First-principles data

We ran r2SCAN+rVV10 on pyrochlore yttrium dititanate and found that its density is 5.01 g cm⁻³, its energy relative to competing phases is 9 meV atom⁻¹ and its E_coh is 7.21 eV atom⁻¹. As measured, it has a density of 5030 kg/m³.

We ran r²SCAN on AlGaN2 (Pna2_1, orthorhombic) and found that its density is 4.75 g cm⁻³ and its E_coh is 5.13 eV atom⁻¹.

When tin tungstate (C2/c, monoclinic) is calculated with r²SCAN, the density is 6.82 g cm⁻³, the energy relative to competing phases is 75 meV atom⁻¹ and the E_coh is 5.71 eV atom⁻¹.

We ran r2SCAN+rVV10 on SnZrS4 (C2/m, monoclinic) and found that its density is 3.77 g cm⁻³, its energy relative to competing phases is 146 meV atom⁻¹ and its E_coh is 4.64 eV atom⁻¹.

We ran r2SCAN+rVV10 on Ga2CuLi4SbS8 (P-42m, tetragonal) and found that its density is 3.18 g cm⁻³, its energy relative to competing phases is 25 meV atom⁻¹ and its E_coh is 3.71 eV atom⁻¹.

When Ga3Ta5C (P6_3/mcm, hexagonal) is calculated with r²SCAN, the density is 13.77 g cm⁻³, the energy relative to competing phases is -4 meV atom⁻¹, the E_coh is 6.68 eV atom⁻¹ and the electronic density of states at the Fermi level N(E_F) is 0.24 per eV per atom.

When melt-quenched amorphous Ge–As–Te (44 at.% Ge, 20 at.% As and 36 at.% Te) is calculated with r2SCAN+rVV10 (remark: a learned potential made the glass), the density is 5.334 g cm⁻³, the E is 31.046 GPa, the mean coordination number is 3.077, the average bond length d_avg is 2.600 Å and the per-atom formation energy is 0.084 eV atom⁻¹.

We ran r²SCAN on IrRu2O6 (Pnnm, orthorhombic) and found that its density is 8.60 g cm⁻³, its E_coh is 5.20 eV atom⁻¹ and its electronic density of states at the Fermi level N(E_F) is 0.343 per eV per atom.

We ran r2SCAN+rVV10 on AlCO4 (P-1, triclinic) and found that its density is 2.36 g cm⁻³, its energy relative to competing phases is 40 meV atom⁻¹ and its E_coh is 5.87 eV atom⁻¹.

We ran r2SCAN+rVV10 on BaAu2SnBi (P21/m) and found that its density is 10.5 g cm⁻³.

When Hf6Ra2N9 (P2_1/c, monoclinic) is calculated with r²SCAN, the density is 10.49 g cm⁻³, the energy relative to competing phases is -8 meV atom⁻¹, the E_coh is 6.65 eV atom⁻¹ and the electronic density of states at the Fermi level N(E_F) is 0.23 per eV per atom.

We ran r2SCAN+rVV10 on melt-quenched amorphous LaHfSrOx (La:Hf:Sr = 44:28:28) (remark: a learned potential made the glass) and found that its density is 6.54 g cm⁻³.

When melt-quenched amorphous LaAlTiOx (La:Al:Ti = 53:31:16) is calculated with r2SCAN+rVV10 (remark: a learned potential made the glass), the density is 5.11 g cm⁻³.

When SrTe2O7 (P2/c, monoclinic) is calculated with r²SCAN, the density is 5.50 g cm⁻³, the energy relative to competing phases is 48 meV atom⁻¹ and the E_coh is 4.12 eV atom⁻¹.

When chalcopyrite CdGeP2 (I-42d) is calculated with r2SCAN+rVV10, the density is 4.62 g cm⁻³, the energy relative to competing phases is -23 meV atom⁻¹ and the E_coh is 3.28 eV atom⁻¹. Measurements on it find a density of 4.48 g/cm³ (chalcopyrite).

When Sn4Cu3BaO12 (Im-3, cubic) is calculated with r2SCAN+U, the density is 7.11 g cm⁻³ and the energy relative to competing phases is 38 meV atom⁻¹.

When Pb2BaAs2 (R-3m, rhombohedral) is calculated with r2SCAN+rVV10, the density is 7.36 g cm⁻³, the energy relative to competing phases is -93 meV atom⁻¹, the E_coh is 3.61 eV atom⁻¹ and the electronic density of states at the Fermi level N(E_F) is 0.00 per eV per atom.

We ran r2SCAN+rVV10 on Au2SbSe3 (Pbcm, orthorhombic) and found that its density is 7.74 g cm⁻³, its energy relative to competing phases is 20 meV atom⁻¹ and its E_coh is 3.23 eV atom⁻¹.

When a-Fe–Zr–Si–P (82 at.% Fe, 5 at.% Zr, 8 at.% Si and 5 at.% P) is calculated with r²SCAN (remark: a learned potential made the glass), the density is 7.20 g cm⁻³.

When Co3Pt2 (Fdd2) is calculated with r²SCAN, the density is 14.5 g cm⁻³.

When VFe2Sr3O9 (P-3m1, trigonal) is calculated with r2SCAN+U, the density is 5.44 g cm⁻³.

We ran r2SCAN+rVV10 on ZnMg2O3 (Imm2, orthorhombic) and found that its density is 3.82 g cm⁻³, its energy relative to competing phases is 109 meV atom⁻¹ and its E_coh is 4.77 eV atom⁻¹.

When Ni2Ba3O5 (C2, monoclinic) is calculated with r2SCAN+U, the density is 6.06 g cm⁻³ and the energy relative to competing phases is 80 meV atom⁻¹.

We ran r²SCAN on Th3SmN4 (Pm-3m, cubic) and found that its density is 11.03 g cm⁻³, its energy relative to competing phases is 4 meV atom⁻¹ and its electronic density of states at the Fermi level N(E_F) is 0.34 per eV per atom.